[HSE06] PdSeS (P212121): calculated layer band gap = 2.30 eV
[r2SCAN] Zn₅O₄ (zinc oxide) (P-4m2): density = 5.95 g/cm³, energy above competing phases = 31 meV/atom, cohesive energy = 3.50 eV/atom, states at Fermi level = 0.04 per eV per atom